First-principles data

r2SCAN+U shifted to the HSE06 gap gives silver manganese oxide (AgMnO2) (#12) a refractive index at long wavelengths of 2.42, an electronic permittivity of 5.86, a refractive index at 589 nm of 2.59, a birefringence at long wavelengths of 0.307, a birefringence at 589 nm of 0.348 and an onset of direct absorption at 1 per μm of 2.67 eV.
r2SCAN predicts that Hf2Zr2O (C2/m) has a bulk modulus of 136 GPa.
r2SCAN predicts that intermetallic VW2Al (#131) has a states at the Fermi level per eV per atom of its element (V 3d) of 0.83, a states at the Fermi level per eV per atom of its element (W 5d) of 0.27 and a states at the Fermi level per eV per atom of its element (Al 3p) of 0.095.
r2SCAN+rVV10 predicts that Rb3Au3Sb2 (R-3m) has an electron mass (in the ab plane) of 0.23 m_e and an electron mass (along c) of 1.4 m_e.